DFT results

When AlB2-type BaGa2 is calculated with r2SCAN, the vibrational entropy (50 K) is 22.2 J/(mol K), the vibrational entropy (100 K) is 57.0 J/(mol K), the vibrational entropy (200 K) is 102.9 J/(mol K), the vibrational entropy (298 K) is 131.4 J/(mol K), the vibrational entropy (600 K) is 183.0 J/(mol K) and the vibrational entropy (1000 K) is 221.1 J/(mol K).
When Ba3TiS5 (I4/mcm) is calculated with r2SCAN+rVV10, the vibrational entropy (50 K) is 46.8 J/(mol K), the vibrational entropy (100 K) is 127.8 J/(mol K), the vibrational entropy (200 K) is 247.5 J/(mol K), the vibrational entropy (298 K) is 327.6 J/(mol K), the vibrational entropy (600 K) is 477.0 J/(mol K) and the vibrational entropy (1000 K) is 590.4 J/(mol K).